Computed values

ordered WS1.5Se0.5 (P-3m1, #164); PBE+D3(BJ); conventional cell volume: 215.8 Å³; number of atoms in the cell: 12
CdSnBi2 (I-42d, #122); DFT (PBEsol); volume of the conventional unit cell (16 atoms): 599.6 Å³
chalcopyrite copper aluminium disulphide; DFT-LDA; volume of the unit cell (16 atoms): 280.8 Å³; volume per atom: 17.55 Å³
ordered GaP0.75Sb0.25 (Amm2, #38); DFT (PBEsol); unit cell volume: 359.5 Å³; number of atoms in the cell: 16; volume per atom: 22.47 Å³
Ca3ZnAg2 (P4/mmm, #123); DFT (PBEsol); unit cell volume: 143.9 Å³; number of atoms in the cell: 6
AlB2-type tantalum diboride (P6/mmm, #191); WC; conventional cell volume (Z = 1): 27.24 Å³; volume per atom: 9.081 Å³
GaGeF7 (Pnna, #52); r2SCAN+rVV10; unit cell volume (36 atoms): 453.6 Å³; volume per atom: 12.60 Å³
GdPt2In (P63/mmc, #194); r2SCAN meta-GGA; unit cell volume (8 atoms): 163.9 Å³
In2GaAs2Sb (P1, #1); r2SCAN-L; volume of the conventional unit cell (6 atoms): 172.8 Å³
MoReSSe3 (P3m1, #156); PBE+D3(BJ); unit-cell volume: 113.5 Å³; number of formula units Z: 1; volume per atom: 18.91 Å³
MgRh2In (P4/mmm, #123); vdW-DF-cx; conventional cell volume: 63.09 Å³; number of formula units Z: 1
CaBi2O4 (R-3m); r2SCAN+rVV10; unit cell volume (hexagonal axes): 382.5 Å³; number of formula units Z: 3
Cs3TeH (Pm-3m, #221); SG4; unit cell volume (5 atoms): 195.9 Å³
CaAuP (Cmcm, #63); DFT (PBEsol); cell volume V: 243.0 Å³; number of formula units Z: 4; volume per atom: 20.25 Å³
ZrNbSiGe (Pmm2, #25); DFT (PBE); volume of the conventional unit cell (Z = 2): 142.9 Å³; volume per atom: 17.86 Å³
BaSrNiF6 (P3m1); PET-OMat-S (machine-learned potential); unit cell volume (9 atoms): 127.0 Å³; volume per atom: 14.11 Å³
Ga2Ge3Bi5 (P1); r2SCAN+rVV10; volume of the unit cell: 2334 Å³; number of atoms in the cell: 80; volume per atom: 29.17 Å³
Zr4C2TeSe (P-6m2); TPSS; unit cell volume: 138.4 Å³; number of formula units Z: 1; volume per atom: 17.30 Å³
rock-salt thorium(IV) carbide; LAK; unit cell volume: 158.6 Å³; number of formula units Z: 4
La6InBi (P4/mmm, #123); r2SCAN meta-GGA; cell volume V (Z = 1): 262.1 Å³
DyIBr2 (C2/m, #12); r2SCAN+rVV10; unit cell volume: 594.6 Å³; number of atoms in the cell: 16
C10H16BrN2S4Sb (P-1); r2SCAN+rVV10; unit cell volume (Z = 2): 777.9 Å³
PbSiGe2 (Amm2); r2SCAN meta-GGA; cell volume V (16 atoms): 417.6 Å³; volume per atom: 26.10 Å³
MgInZr8Cu2 (I4/mmm); DFT (PBEsol); unit cell volume (24 atoms): 486.1 Å³; volume per atom: 20.26 Å³
BaCaZr2O6 (Amm2, #38); r2SCAN meta-GGA; unit cell volume: 290.0 Å³; number of formula units Z: 2
La3CoGa3Ge2 (P-62m); DFT (PBEsol); unit cell volume: 190.6 Å³; number of atoms in the cell: 9
Ba3InSe4Cl (I4/mcm, #140); r2SCAN+rVV10; volume of the conventional unit cell: 1101 Å³; number of atoms in the cell: 36
CrRu11AlGe11 (P3, #143); r2SCAN meta-GGA; volume of the conventional unit cell: 342.0 Å³; number of atoms in the cell: 24
MgCu4P2 (P42/mnm, #136); MACE-MPA-0 (machine-learned potential); unit cell volume (Z = 2): 193.5 Å³; volume per atom: 13.82 Å³
TaRuAl (P-62m, #189); r2SCAN meta-GGA; unit cell volume (9 atoms): 139.6 Å³; volume per atom: 15.51 Å³
Ge5Si3 (P3m1, #156); Tersoff (force field); unit cell volume: 345.6 Å³; number of formula units Z: 2
Mg2PH (R-3m, #166); SCAN; unit cell volume (hexagonal axes, Z = 3): 242.2 Å³